{"compound": "Pu₂O₂Cl₅", "space_group": "Cmmm, no. 65", "method": "r2SCAN+U", "Pu-6d N(E_F) per eV per Pu atom": 0.005, "Pu-5f N(E_F) per eV per Pu atom": 0.12, "O-2p N(E_F) per eV per O atom": 0.050, "Cl-3p N(E_F) per eV per Cl atom": 0.011}